HSE06 with spin–orbit coupling predicts that monoclinic Ca2GaGeN (space group P2_1/m, no. 11) has a undoped conductivity over relaxation time (third, 300 K) of 0.00027 ×10¹⁸ per Ω m s, a undoped conductivity over relaxation time (third, 600 K) of 0.039 ×10¹⁸ per Ω m s and a undoped conductivity over relaxation time (third, 900 K) of 0.25 ×10¹⁸ per Ω m s.

r2SCAN with hybrid band edges predicts that amorphous Sc0.8Al0.2O1.5 on Ge (remark: a learned potential made the glass; this method failed its lab check) has an electron barrier of 2.774 eV and a hole barrier of 2.645 eV.

r²SCAN gives WTcIr2 (space group Cmcm) a field gradient Vzz (W) of -10.0 ×10²¹ V/m², a field gradient's asymmetry (W) of 0.26, a field gradient Vzz (Tc) of -5.42 ×10²¹ V/m², a field gradient's asymmetry (Tc) of 0.47, a quadrupole coupling size (Tc) of 16.9 MHz and a highest NQR line (Tc) of 2.77 MHz.

r²SCAN gives monoclinic LiO8Se2Tl (space group C2/m, no. 12) an energy above hull of 0.0 meV/atom, a cohesive energy of 3.56 eV/atom, a density of 5.17 g/cm³ and a formation energy with spin-orbit coupling of -0.929 eV/atom.

HSE06 predicts that rhombohedral AuPSr2 (space group R3m, no. 160) has a computed band gap of 0.84 eV.

HSE06 with spin–orbit coupling gives electrons in Hf3ZrO8 (space group P1) a Seebeck coefficient at 300 K (doping 1e+18 per cm³) of -647 μV/K, a Seebeck coefficient at 300 K (doping 1e+19 per cm³) of -450 μV/K, a Seebeck coefficient at 300 K (doping 1e+20 per cm³) of -262 μV/K and a Seebeck coefficient at 300 K (doping 1e+21 per cm³) of -111 μV/K.

r2SCAN+rVV10 predicts that MgHgCd2Se4 (space group I-42m) (at 300 K) has a frequency below which heat is carried in 100 nm grains (50%) of 37 cm-1 and a frequency below which heat is carried in 100 nm grains (90%) of 87 cm-1.

r2SCAN+rVV10 with HSE06 band edges predicts that Mg on In's site in InAlAs2 (space group R3m) (in the growth that favours it most) has a formation energy with Fermi level at valence band top (charge 0) of 0.90 eV and a formation energy with Fermi level at valence band top (charge -1) of 0.94 eV.

HSE06 predicts that AgTeSe3 (space group C2/m) has a computed least direct gap of 0.25 eV, a computed band gap with spin-orbit coupling of 0.14 eV and a computed least direct gap with spin-orbit coupling of 0.26 eV.

r²SCAN gives Rh2MnGe (space group P4/mmm) an absorption of a small sphere in water (400 to 700 nm) of 12 μm²/μm³ and an absorption of a small sphere in water (700 to 1350 nm) of 5.4 μm²/μm³.

r2SCAN+rVV10 with HSE06 band edges predicts that a substitutional Mg impurity at the Li site in rhombohedral Cl6Cs2LiSc (space group R-3m, no. 166) (in the growth that favours it most) (remark: further charges may be stable) has a formation energy with Fermi level in mid gap of -1.57 eV.

r²SCAN gives Hf3Ag (space group Pm-3n) a mean Bader charge (Hf) of 0.59 e and a mean Bader charge (Ag) of -1.77 e.

r2SCAN+U gives monoclinic F6MgPu (space group C2/m, no. 12) a mean Bader basin volume (Mg) of 4.5 Å³, a mean Bader basin volume (Pu) of 16.6 Å³ and a mean Bader basin volume (F) of 17.0 Å³.

PBEsol with spin–orbit coupling gives tetragonal IrLaP (space group I4_1md, no. 109) a resistivity at 300 K (a) of 130 μΩ cm and a resistivity at 300 K (c) of 140 μΩ cm.

r²SCAN predicts that TaCuAu2 (space group P4/mmm) has a bulk modulus of 183 GPa.

r2SCAN+rVV10 and HSE06 gives monoclinic ClH2O2Yb (space group P2_1/m, no. 11) a highest polar longitudinal frequency of 3712 cm-1.

r2SCAN+U+rVV10 gives orthorhombic CaCl4Co (space group Cmcm, no. 63) a quadrupole coupling size (Co) of 40.5 MHz and a highest NQR line (Co) of 8.58 MHz.

r²SCAN gives tetragonal FeGeHf (space group P4/nmm, no. 129) a mean spins with what they induce (Fe) of 2.55 μB.

r²SCAN gives monoclinic AlCaO2 (space group P2_1/c, no. 14) a density of 3.25 g/cm³, an energy above competing phases of 96 meV/atom, a cohesive energy of 5.77 eV/atom and a states at Fermi level of 0.07 per eV per atom.

r²SCAN gives tetragonal CuPdTa3 (space group I4mm, no. 107) a permittivity at 633 nm (ε1) of 5.6 and a permittivity at 633 nm (ε2) of 24.

HSE06 gives monoclinic O4SeTe (space group C2, no. 5) a formation energy of -0.73 eV/atom.

r²SCAN gives tetragonal Mn2NpSi2 (space group I4/mmm, no. 139) a bulk modulus of 86 GPa.

r²SCAN predicts that the (010) wolframite-type NbO4Sc surface (top layer 2 O, then Sc) has a tensile surface stress averaged over directions of 1.3 N/m.

r²SCAN predicts that the (100) orthorhombic Ca2O4Ti surface (space group Pnma, no. 62) (top layer Ca, then 2 O) has a tensile surface stress averaged over directions of -0.9 N/m.

r²SCAN gives tetragonal CMg2Ni4 (space group I4_1/amd, no. 141) a permittivity at 633 nm (ε1) of -5.2 and a permittivity at 633 nm (ε2) of 15.

GGA-PBEsol gives rhombohedral Pb3S3SeSn (space group R3m, no. 160) a lowest optical phonon at the zone centre (negative if imaginary) of 35.11 cm⁻¹.

MN12-SX predicts that cubic Al2HfRu (space group F-43m, no. 216) has a computed band gap of 0.51 eV.

r2SCAN with HSE06 band edges gives a substitutional Nb impurity at the Zr site in rhombohedral O6Pb2TiZr (space group R3m, no. 160) a zero phonon line (hole capture at charge 0) of 3.26 eV, a relaxation energy (hole capture at charge 0) of 0.67 eV, a mean phonon energy (hole capture at charge 0) of 63 meV, an emission peak if radiative (hole capture at charge 0) of 2.59 eV and an emission width at 300 K (hole capture at charge 0) of 0.53 eV.

HSE06 predicts that cubic Hf3N4 has a computed band gap of 1.95 eV. When it is measured, the band gap is 1.8 eV (cubic Th3P4 type, nearly direct; spectroscopy combined with theory, soft X-ray spectroscopy).

r2SCAN+rVV10 predicts that orthorhombic Cl3Hg2KO3S (space group Cmc2_1, no. 36) has an energy above hull of 55 meV/atom, a cohesive energy of 3.07 eV/atom, a density of 4.93 g/cm³ and a formation energy with spin-orbit coupling of -1.275 eV/atom.

HSE06 with spin–orbit coupling predicts that n-type conduction in rhombohedral HgO2Sr (space group R-3m, no. 166) has a Seebeck coefficient at 900 K (doping 1e+18 per cm³) of -757 μV/K, a Seebeck coefficient at 900 K (doping 1e+19 per cm³) of -559 μV/K, a Seebeck coefficient at 900 K (doping 1e+20 per cm³) of -362 μV/K and a Seebeck coefficient at 900 K (doping 1e+21 per cm³) of -174 μV/K.

r2SCAN+U predicts that trigonal CoO9Sr3Ti2 (space group P-3m1, no. 164) has a rms displacement at 298 K (Sr, c) of 0.076 Å, a rms displacement at 298 K (Sr, perpendicular to c) of 0.076 Å, a rms displacement at 298 K (Co, c) of 0.048 Å, a rms displacement at 298 K (Co, perpendicular to c) of 0.048 Å, a rms displacement at 298 K (Ti, c) of 0.060 Å and a rms displacement at 298 K (Ti, perpendicular to c) of 0.061 Å.